Computed values

KFeTi2O6 [P4/mmm, No. 123] by DFT-r2SCAN => volume of the unit cell 112.5 Å³, number of formula units Z 1
lawrencite (FeCl2) [R-3m, No. 166] by optB86b-vdW => unit cell volume (hexagonal axes) 183.2 Å³, number of formula units Z 3
Sr2Mn2SnO8 [C2/m] by PET-OMat-S+D3(BJ) (machine-learned potential) => unit cell volume 354.6 Å³, number of atoms in the cell 26, volume per atom 13.64 Å³
Ti5Te4 [I4/m, No. 87] by MACE-MPA-0 (machine-learned potential) => volume of the unit cell (Z = 2) 391.6 Å³
PtNiAl3 [P3m1, No. 156] by SevenNet-l3i5 (machine-learned potential) => cell volume (5 atoms) 75.14 Å³
Cu2GeO3 [Imm2, No. 44] by PET-MAD-S 1.6 (machine-learned potential) => unit cell volume 143.4 Å³, number of atoms in the cell 12
C11H14N4O2 [P1, No. 1] by r2SCAN+rVV10 => conventional cell volume 553.0 Å³, number of formula units Z 2, volume per atom 8.920 Å³
TaNbGe2Si2 [Amm2, No. 38] by DFT-r2SCAN => cell volume 184.5 Å³, number of formula units Z 2, volume per atom 15.38 Å³
CdZn2STe2 [Imm2, No. 44] by DFT-PBEsol => unit cell volume 320.3 Å³, number of formula units Z 2, volume per atom 26.69 Å³
Ag2SnTe3 [Imm2, No. 44] by SevenNet-0 (machine-learned potential) => cell volume 417.0 Å³, number of atoms in the cell 12
SnSi5 [P-3m1, No. 164] by PET-OMAD-S (machine-learned potential) => volume of the unit cell 263.0 Å³, number of atoms in the cell 12
InGa4AlAs5N [P3, No. 143] by DFT-PBEsol => volume of the unit cell 252.5 Å³, number of atoms in the cell 12
Ba6ThO8 [Fm-3m, No. 225] by DFT-r2SCAN => volume of the unit cell (60 atoms) 1327 Å³
ZnIn2Te4 [I-4, No. 82] by SevenNet-l3i5+D3(BJ) (machine-learned potential) => conventional cell volume 460.4 Å³, number of formula units Z 2
NaRh6Si4 [P-6m2] by DFT-r2SCAN => conventional cell volume 156.0 Å³, number of formula units Z 1, volume per atom 14.18 Å³
Y2Sc2InN5 [R3m, No. 160] by PET-OMAD-S (machine-learned potential) => unit cell volume (hexagonal axes) 379.7 Å³, number of formula units Z 3
AuNiCo6In4 [P3m1] by MACE-MPA-0 (machine-learned potential) => unit cell volume (12 atoms) 176.8 Å³
TaAl2 [P6422, No. 181] by r2SCAN+SOC => volume of the unit cell (Z = 3) 149.2 Å³, volume per atom 16.57 Å³
ordered Zn0.5Hg0.5S [I-42d, No. 122] by DFT-r2SCAN => volume of the unit cell 360.0 Å³, number of atoms in the cell 16
face-centered cubic Pt by DFT-PBE => unit cell volume 62.46 Å³, number of atoms in the cell 4
NaVBr6 [F-43m] by rSCAN => volume of the unit cell 1039 Å³, number of formula units Z 4, volume per atom 32.47 Å³
Ca2GeO4 [Fddd, No. 70] by DFT-r2SCAN => unit-cell volume (56 atoms) 780.1 Å³
SrAgAs [P63/mmc, No. 194] by PET-OMat-S (machine-learned potential) => conventional cell volume (6 atoms) 153.4 Å³
GdNiSi2 [Cmcm, No. 63] by DFT-r2SCAN => cell volume 262.1 Å³, number of formula units Z 4
CaSc2Se4 [I422] by DFT-PBEsol => volume of the unit cell 364.0 Å³, number of atoms in the cell 14, volume per atom 26.00 Å³
corundum-type Mg4Ta2O9 [P-3c1, No. 165] by r2SCAN+D3 => volume of the unit cell 319.5 Å³, number of atoms in the cell 30
Cd4Te3Se [Pmm2, No. 25] by HSEsol => volume of the unit cell 259.2 Å³, number of formula units Z 1
ordered Zr0.25Ti0.75MnFe [P-4m2, No. 115] by DFT-r2SCAN => cell volume V (12 atoms) 165.7 Å³
Au [Fm-3m] by DFT-PBEsol => cell volume 68.01 Å³, number of atoms in the cell 4
Rb3Sb2Br9 [P-3m1, No. 164] by DFT-PBE => cell volume (Z = 1) 549.2 Å³
CoPd4Pt4 [I4/mmm, No. 139] by DFT-r2SCAN => unit cell volume (18 atoms) 266.4 Å³
Ru2Si [C2/m, No. 12] by DFT-r2SCAN => volume of the unit cell (Z = 4) 155.3 Å³